Simulation summary

According to r²SCAN, La<sub>2</sub>Pd<sub>3</sub>Al<sub>4</sub>Si (No. 115) has a Re(ε) at 633 nm of -3.0 and a dielectric loss factor ε″ at 633 nm wavelength of 19.
At the r²SCAN level, LaYAlGe (No. 38) shows a Re(ε) at 633 nm of 6.0 and a dielectric loss factor ε″ at 633 nm wavelength of 16.
At the r²SCAN level, TiCd (No. 129) shows a Re(ε) at 633 nm of 1.1 and a dielectric loss factor ε″ at 633 nm wavelength of 25.
According to r2SCAN+rVV10, Cu<sub>2</sub>Sb (No. 12) has a Re(ε) at 633 nm of -13 and a dielectric loss factor ε″ at 633 nm wavelength of 19.
According to r²SCAN, B20 PtAl has a Re(ε) at 633 nm of 2.5 and a dielectric loss factor ε″ at 633 nm wavelength of 18.
According to r²SCAN, Sc2B3C2 (Cmmm) has a Re(ε) at 633 nm of 1.2 and a dielectric loss factor ε″ at 633 nm wavelength of 8.6.
According to r²SCAN, Ni<sub>8</sub>PtSi<sub>4</sub>B<sub>2</sub> (No. 121) has a Re(ε) at 633 nm of 3.4 and a dielectric loss factor ε″ at 633 nm wavelength of 22.
According to r²SCAN, Co<sub>23</sub>B<sub>6</sub> (No. 225) has a Re(ε) at 633 nm of -5.4 and a dielectric loss factor ε″ at 633 nm wavelength of 23.
At the r²SCAN level, ScHf<sub>2</sub>AlC (No. 123) shows a Re(ε) at 633 nm of 19 and a dielectric loss factor ε″ at 633 nm wavelength of 16.
According to r²SCAN, LiNpCu<sub>2</sub>P<sub>2</sub> (No. 164) has a Re(ε) at 633 nm of 10 and a dielectric loss factor ε″ at 633 nm wavelength of 15.
At the r²SCAN level, La2Pt6CuB (lanthanum platinum copper boride) (R-3m, no. 166) shows a Re(ε) at 633 nm of 2.3 and a dielectric loss factor ε″ at 633 nm wavelength of 24.
At the r2SCAN+rVV10 level, Y5Sb4Te (I4/mmm) shows a Re(ε) at 633 nm of 9.3 and a dielectric loss factor ε″ at 633 nm wavelength of 11.
At the r²SCAN level, ZrNb<sub>3</sub>Ru<sub>4</sub> (No. 47) shows a Re(ε) at 633 nm of 13 and a dielectric loss factor ε″ at 633 nm wavelength of 23.
According to r²SCAN, Ti<sub>2</sub>Pt<sub>2</sub>In (No. 136) has a Re(ε) at 633 nm of -3.1 and a dielectric loss factor ε″ at 633 nm wavelength of 27.
According to r²SCAN, La (No. 191) has a Re(ε) at 633 nm of -15 and a dielectric loss factor ε″ at 633 nm wavelength of 25.
At the r2SCAN+rVV10 level, Y<sub>6</sub>SnSb<sub>2</sub>Te<sub>3</sub> (No. 12) shows a Re(ε) at 633 nm of 7.3 and a dielectric loss factor ε″ at 633 nm wavelength of 8.4.
According to r²SCAN, Hf<sub>3</sub>Ni<sub>2</sub>Si<sub>4</sub> (No. 12) has a Re(ε) at 633 nm of 4.3 and a dielectric loss factor ε″ at 633 nm wavelength of 21.
According to r²SCAN, TiNbAuAl (Pmmm) has a Re(ε) at 633 nm of -1.5 and a dielectric loss factor ε″ at 633 nm wavelength of 16.
According to r²SCAN, Sr<sub>4</sub>InP (No. 123) has a Re(ε) at 633 nm of 6.0 and a dielectric loss factor ε″ at 633 nm wavelength of 5.7.
At the r2SCAN+rVV10 level, Sr<sub>2</sub>LaZn<sub>2</sub>As<sub>4</sub> (No. 12) shows a Re(ε) at 633 nm of 13 and a dielectric loss factor ε″ at 633 nm wavelength of 4.0.
At the r²SCAN level, Ag<sub>5</sub>SnSe<sub>5</sub> (No. 12) shows a Re(ε) at 633 nm of 5.2 and a dielectric loss factor ε″ at 633 nm wavelength of 6.3.
According to r²SCAN, ordered Hf<sub>0.5</sub>Zr<sub>0.5</sub>As (No. 186) has a Re(ε) at 633 nm of -2.7 and a dielectric loss factor ε″ at 633 nm wavelength of 17.
According to r²SCAN, YIr2CuB (P4/mmm) has a Re(ε) at 633 nm of 12 and a dielectric loss factor ε″ at 633 nm wavelength of 20.
According to r²SCAN, MnCo<sub>8</sub> (No. 139) has a Re(ε) at 633 nm of -8.9 and a dielectric loss factor ε″ at 633 nm wavelength of 24.